Y4BTe3 (Cmmm, no. 65) | r2SCAN+rVV10 | absorption cross section per unit volume of a small sphere in water from 400 to 700 nm 13 μm²/μm³ | absorption cross section per unit volume of a small sphere in water from 700 to 1350 nm 8.3 μm²/μm³
Zr2Ni6Al (P-3m1, no. 164) | r2SCAN | absorption cross section per unit volume of a small sphere in water from 400 to 700 nm 14 μm²/μm³ | absorption cross section per unit volume of a small sphere in water from 700 to 1350 nm 4.1 μm²/μm³
Y8CuSe7 (Fm-3m, no. 225) | r2SCAN | absorption cross section per unit volume of a small sphere in water from 400 to 700 nm 31 μm²/μm³ | absorption cross section per unit volume of a small sphere in water from 700 to 1350 nm 12 μm²/μm³
Pd3AuP8 (R-3, no. 148) | r2SCAN | absorption cross section per unit volume of a small sphere in water from 400 to 700 nm 8.7 μm²/μm³ | absorption cross section per unit volume of a small sphere in water from 700 to 1350 nm 2.7 μm²/μm³
IrGa (P213, no. 198) | r2SCAN | absorption cross section per unit volume of a small sphere in water from 400 to 700 nm 14 μm²/μm³ | absorption cross section per unit volume of a small sphere in water from 700 to 1350 nm 4.4 μm²/μm³
Pd5AgBi2 (I4/mmm, no. 139) | r2SCAN | absorption cross section per unit volume of a small sphere in water from 400 to 700 nm 15 μm²/μm³ | absorption cross section per unit volume of a small sphere in water from 700 to 1350 nm 4.4 μm²/μm³
ScHf2Zr3 (P-62m, no. 189) | r2SCAN | absorption cross section per unit volume of a small sphere in water from 400 to 700 nm 12 μm²/μm³ | absorption cross section per unit volume of a small sphere in water from 700 to 1350 nm 4.6 μm²/μm³
CrCoRuGa (F-43m, no. 216) | r2SCAN | absorption cross section per unit volume of a small sphere in water from 400 to 700 nm 8.8 μm²/μm³ | absorption cross section per unit volume of a small sphere in water from 700 to 1350 nm 2.7 μm²/μm³
Cu6AuAl (P-6m2, no. 187) | r2SCAN | absorption cross section per unit volume of a small sphere in water from 400 to 700 nm 23 μm²/μm³ | absorption cross section per unit volume of a small sphere in water from 700 to 1350 nm 2.2 μm²/μm³
η-carbide W6Fe6C | r2SCAN | absorption cross section per unit volume of a small sphere in water from 400 to 700 nm 11 μm²/μm³ | absorption cross section per unit volume of a small sphere in water from 700 to 1350 nm 3.4 μm²/μm³
SrCa12Ag6 (Im-3, no. 204) | r2SCAN | absorption cross section per unit volume of a small sphere in water from 400 to 700 nm 61 μm²/μm³ | absorption cross section per unit volume of a small sphere in water from 700 to 1350 nm 5.0 μm²/μm³
Mg4Pt (Pbam, no. 55) | r2SCAN | absorption cross section per unit volume of a small sphere in water from 400 to 700 nm 20 μm²/μm³ | absorption cross section per unit volume of a small sphere in water from 700 to 1350 nm 3.2 μm²/μm³
Ba2IrPtSn4 (Amm2, no. 38) | r2SCAN | absorption cross section per unit volume of a small sphere in water from 400 to 700 nm 17 μm²/μm³ | absorption cross section per unit volume of a small sphere in water from 700 to 1350 nm 9.6 μm²/μm³
SrIrSb2 (Cmcm) | r2SCAN+rVV10 | absorption cross section per unit volume of a small sphere in water from 400 to 700 nm 19 μm²/μm³ | absorption cross section per unit volume of a small sphere in water from 700 to 1350 nm 9.5 μm²/μm³
V2CrRu (P4/mmm, no. 123) | r2SCAN | absorption cross section per unit volume of a small sphere in water from 400 to 700 nm 7.1 μm²/μm³ | absorption cross section per unit volume of a small sphere in water from 700 to 1350 nm 3.5 μm²/μm³
NbVWMo (F-43m) | r2SCAN | absorption cross section per unit volume of a small sphere in water from 400 to 700 nm 11 μm²/μm³ | absorption cross section per unit volume of a small sphere in water from 700 to 1350 nm 4.3 μm²/μm³
Sr4Pt3Ge (Pmm2, no. 25) | r2SCAN | absorption cross section per unit volume of a small sphere in water from 400 to 700 nm 18 μm²/μm³ | absorption cross section per unit volume of a small sphere in water from 700 to 1350 nm 7.0 μm²/μm³
Sc3SbTe2 (Immm, no. 71) | r2SCAN+rVV10 | absorption cross section per unit volume of a small sphere in water from 400 to 700 nm 13 μm²/μm³ | absorption cross section per unit volume of a small sphere in water from 700 to 1350 nm 15 μm²/μm³
BaPtAg (P-6m2, no. 187) | r2SCAN | absorption cross section per unit volume of a small sphere in water from 400 to 700 nm 16 μm²/μm³ | absorption cross section per unit volume of a small sphere in water from 700 to 1350 nm 7.3 μm²/μm³
Mg2Ag2Au (C2/m, no. 12) | r2SCAN | absorption cross section per unit volume of a small sphere in water from 400 to 700 nm 17 μm²/μm³ | absorption cross section per unit volume of a small sphere in water from 700 to 1350 nm 2.2 μm²/μm³
TiPdAuGa (F-43m, no. 216) | r2SCAN | absorption cross section per unit volume of a small sphere in water from 400 to 700 nm 12 μm²/μm³ | absorption cross section per unit volume of a small sphere in water from 700 to 1350 nm 7.3 μm²/μm³
Y3ZrAl8 (R3m, no. 160) | r2SCAN | absorption cross section per unit volume of a small sphere in water from 400 to 700 nm 12 μm²/μm³ | absorption cross section per unit volume of a small sphere in water from 700 to 1350 nm 3.6 μm²/μm³
La2Cu4SnGe3 (P-4m2, no. 115) | r2SCAN | absorption cross section per unit volume of a small sphere in water from 400 to 700 nm 15 μm²/μm³ | absorption cross section per unit volume of a small sphere in water from 700 to 1350 nm 7.3 μm²/μm³
Y2Ir4CuGe3 (P-4m2, no. 115) | r2SCAN | absorption cross section per unit volume of a small sphere in water from 400 to 700 nm 16 μm²/μm³ | absorption cross section per unit volume of a small sphere in water from 700 to 1350 nm 5.0 μm²/μm³
Mg2AgIn2 (Amm2, no. 38) | r2SCAN | absorption cross section per unit volume of a small sphere in water from 400 to 700 nm 6.6 μm²/μm³ | absorption cross section per unit volume of a small sphere in water from 700 to 1350 nm 2.4 μm²/μm³
Ba2CaAu3Sn4 (P-4m2, no. 115) | r2SCAN | absorption cross section per unit volume of a small sphere in water from 400 to 700 nm 20 μm²/μm³ | absorption cross section per unit volume of a small sphere in water from 700 to 1350 nm 7.5 μm²/μm³
Nb3Ge2 (P4/mbm, no. 127) | r2SCAN | absorption cross section per unit volume of a small sphere in water from 400 to 700 nm 14 μm²/μm³ | absorption cross section per unit volume of a small sphere in water from 700 to 1350 nm 4.7 μm²/μm³
tetragonal PdBi2 | r2SCAN+rVV10 | absorption cross section per unit volume of a small sphere in water from 400 to 700 nm 12 μm²/μm³ | absorption cross section per unit volume of a small sphere in water from 700 to 1350 nm 5.2 μm²/μm³
Mn8N (I4/mmm, no. 139) | r2SCAN | absorption cross section per unit volume of a small sphere in water from 400 to 700 nm 17 μm²/μm³ | absorption cross section per unit volume of a small sphere in water from 700 to 1350 nm 8.6 μm²/μm³
ordered ZrIn0.8Al0.2 (P4/mmm, no. 123) | r2SCAN | absorption cross section per unit volume of a small sphere in water from 400 to 700 nm 14 μm²/μm³ | absorption cross section per unit volume of a small sphere in water from 700 to 1350 nm 6.7 μm²/μm³
Ti4Zn2O (Fd-3m, no. 227) | r2SCAN | absorption cross section per unit volume of a small sphere in water from 400 to 700 nm 13 μm²/μm³ | absorption cross section per unit volume of a small sphere in water from 700 to 1350 nm 4.7 μm²/μm³
AlB2-type DyGa2 | r2SCAN | absorption cross section per unit volume of a small sphere in water from 400 to 700 nm 13 μm²/μm³ | absorption cross section per unit volume of a small sphere in water from 700 to 1350 nm 7.3 μm²/μm³